Calculated properties

formula	space group	case	method	band gap of the bands used, in HSE06 with spin-orbit coupling, negative for an overlap [eV]
triclinic bismuth zinc vanadium oxide (BiZn2VO6)	P-1	temperature: 900, bands: hse06, doping: 19	r2SCAN's bands fitted to HSE06's (with spin-orbit coupling)	3.98
CsScTe2	R-3m	temperature: 600, bands: hse06, doping: 21	r2SCAN's bands fitted to HSE06's (with spin-orbit coupling)	1.21